Crystal	Symmetry	Functional	Resistivity–mean free path product along the worst axis [×10⁻¹⁶ Ω m²]
YScPt<sub>2</sub>	Amm2, no. 38	r²SCAN	20.3
Pt2ZrGe	Cmcm	r²SCAN	33.0